Within HSE06, K2(ClF4)(HF2) (space group P21/c) is found to have a static dielectric constant of 7.

cubic Ba3CaBr8 (space group Pm-3m) was studied in PBE, where its static dielectric constant equals 12.

tetragonal Al4P3As (space group I-42m) (biaxially strained by +1% in the (001) plane, cell otherwise fixed) was studied in PBEsol, where its static dielectric constant equals 11.

Within PBEsol, BaCaMg4As4 (space group P2/m) (-2.4% biaxial strain in the (001) plane) (remark: doubtful) is found to have a static dielectric constant of 16.

rock-salt ZnO (space group Fm-3m) was studied in PBE, where its static dielectric constant equals 30. Measurements on ZnO (wurtzite, P63mc) find a static permittivity of 8.5 (298 K).

12R-Cs2NaAlF6 was studied in r2SCAN+rVV10, where its static dielectric constant equals 6.

Within PBEsol, monoclinic YLuSi2O7 (space group C2) (under 1.5 GPa pressure) is found to have a static dielectric constant of 9.

CaB2O4 (space group Pbcn) was studied in HSE06, where its static dielectric constant equals 7.

monoclinic strontium squarate (space group C2/c) was studied in r2SCAN, where its static dielectric constant equals 7.

orthorhombic LuTeI (space group Pmmn) was studied in r2SCAN+rVV10, where its static dielectric constant equals 12.

Within LDA, alpha-alumina is found to have a static dielectric constant of 10. When it is measured, the static permittivity is 9.6 (α (corundum), 298 K, 99% Al2O3 ceramic).

tetragonal Cu2BeCl4 (space group I-42m) was studied in r2SCAN, where its static dielectric constant equals 6.